orthorhombic PdGe (111)/orthorhombic Y₄C₅ (010), coincidence cell 2
functional: r2SCAN+rVV10
interfacial work of separation: 2.76 J m⁻²
shortest nearest-neighbour distance across the interface: 2.10 Å
Φ(PdGe) − Φ(Y₄C₅): 1.44 eV

Ru (0001) bonded to LaAlO₃ (10−14)
functional: r2SCAN+rVV10
remark: this method failed a lab check: a work of adhesion's change between two substrates
interfacial work of separation: 1.47 J m⁻²
work of adhesion (lesser of the work of separation and twice the metal surface energy): 1.47 J m⁻²
θ_c: 123 °

orthorhombic Cu₃Sn (001)/cubic HfN (100)
functional: r2SCAN+rVV10
interfacial work of separation: 1.85 J m⁻²
shortest nearest-neighbour distance across the interface: 2.09 Å
Φ(Cu₃Sn) − Φ(HfN): 2.40 eV

Pnma SrY2O4(001) on F-43m ZnTe(110)
functional: r2SCAN+rVV10
interfacial work of separation: 0.544 J m⁻²
shortest nearest-neighbour distance across the interface: 1.96 Å
interface dipole potential: -1.14 eV

cubic CaS (100)/monoclinic Ga₂Se₃ (010)
functional: r2SCAN+rVV10
interfacial work of separation: 0.581 J m⁻²
shortest nearest-neighbour distance across the interface: 2.39 Å
interface dipole potential: -1.49 eV

tetragonal ZnSiAs₂ (100)/hexagonal CuAlO₂ (10-10)
functional: r2SCAN+rVV10
interfacial work of separation: 0.78 J m⁻²
shortest nearest-neighbour distance across the interface: 2.11 Å
interface dipole potential: 0.40 eV

R-3 CaSnO3(01-12) on P42/mnm GeO2(110)
functional: r2SCAN+rVV10
interfacial work of separation: 1.36 J m⁻²
shortest nearest-neighbour distance across the interface: 1.81 Å
interface dipole potential: -2.13 eV

hexagonal Pd₂Si (11-21)/cubic ScPd₃ (111)
functional: r2SCAN+rVV10
interfacial work of separation: 3.48 J m⁻²
shortest nearest-neighbour distance across the interface: 2.29 Å
Φ(Pd₂Si) − Φ(ScPd₃): 0.56 eV

orthorhombic NiSi (001)/trigonal CaMg₂Sb₂ (10-11)
functional: r2SCAN+rVV10
remark: this method failed a lab check: work of separation
interfacial work of separation: 1.15 J m⁻²

tetragonal InGaAs₂ (112) [zincblende (110)]/orthorhombic Cs₂P₃ (100)
functional: r2SCAN+rVV10
interfacial work of separation: 0.451 J m⁻²
shortest nearest-neighbour distance across the interface: 2.54 Å
interface dipole potential: 2.30 eV

Na (110) bonded to WC-terminated W₂C (110)
functional: r2SCAN+rVV10
interfacial work of separation: 1.58 J m⁻²
work of adhesion (lesser of the work of separation and twice the metal surface energy): 0.526 J m⁻²
θ_c: 0 °
equilibrium interface separation d_eq: 1.69 Å

hexagonal Zr (0001)/cubic PbS (111)
functional: r2SCAN+rVV10
remark: this method failed a lab check: work of separation
interfacial work of separation: 2.88 J m⁻²

cubic Ca₃SnO (110)/orthorhombic SnWO₄ (110)
functional: r2SCAN+rVV10
interfacial work of separation: 1.58 J m⁻²
shortest nearest-neighbour distance across the interface: 2.26 Å

hexagonal TaB₂ (10-12)/tetragonal SrTiN₂ (001)
functional: r2SCAN+rVV10
remark: this method failed a lab check: work of separation
interfacial work of separation: 1.94 J m⁻²

hexagonal Pt₂B (0001)/trigonal Sm₂O₂Se (01-11)
functional: r2SCAN+rVV10
remark: this method failed a lab check: work of separation
interfacial work of separation: 1.63 J m⁻²

cubic Mo₃Ga (110)/cubic BAs (110)
functional: r2SCAN+rVV10
remark: this method failed a lab check: work of separation
interfacial work of separation: 3.14 J m⁻²

Fm-3m Pt(111) on P6/mmm YGa2(11-20), fit 2
functional: r2SCAN+rVV10
interfacial work of separation: 4.26 J m⁻²
shortest nearest-neighbour distance across the interface: 2.48 Å
Φ(Pt) − Φ(YGa₂): 1.55 eV

P-6m2 NbN(10-10) on Fd-3m HfMo2(110)
functional: r2SCAN+rVV10
interfacial work of separation: 4.20 J m⁻²
shortest nearest-neighbour distance across the interface: 1.98 Å
Φ(NbN) − Φ(HfMo₂): 1.30 eV

P21/c LaTaO4(100) on Pnma Sb2Se3(100)
functional: r2SCAN+rVV10
interfacial work of separation: 0.370 J m⁻²
shortest nearest-neighbour distance across the interface: 2.40 Å
interface dipole potential: -0.412 eV

rhombohedral AlF₃ (10-14)/tetragonal Na₂HgO₂ (110)
functional: r2SCAN+rVV10
interfacial work of separation: 0.776 J m⁻²
shortest nearest-neighbour distance across the interface: 1.90 Å
interface dipole potential: 3.76 eV

Fm-3m TiN(100) on P41212 Ti5Si4(001)
functional: r2SCAN+rVV10
interfacial work of separation: 2.45 J m⁻²
shortest nearest-neighbour distance across the interface: 1.91 Å
Φ(TiN) − Φ(Ti₅Si₄): -0.737 eV

TiN (001) bonded to TaN-terminated Ta₂N (10−11)
functional: r2SCAN+rVV10
interfacial work of separation: 1.79 J m⁻²
work of adhesion (lesser of the work of separation and twice the metal surface energy): 1.79 J m⁻²
θ_c: 89.8 °
equilibrium interface separation d_eq: 2.10 Å

rhombohedral Bi₂GeTe₄ (0001)/orthorhombic BiCuS₂ (001)
functional: r2SCAN+rVV10
interfacial work of separation: 0.30 J m⁻²
shortest nearest-neighbour distance across the interface: 3.44 Å
interface dipole potential: -0.14 eV

cubic Xe (111)/trigonal SrMg₂As₂ (0001), coincidence cell 3
functional: r2SCAN+rVV10
interfacial work of separation: 0.150 J m⁻²
shortest nearest-neighbour distance across the interface: 3.50 Å
interface dipole potential: -0.376 eV